Co2P3O10 (P21/m) by r2SCAN+U -> EFG tensor eigenvalue Vzz for Co -10.6 ×10²¹ V/m², ηQ(Co) 0.41, absolute value of eQV_zz/h at the cobalt nucleus 107 MHz, highest NQR transition frequency for Co 22.6 MHz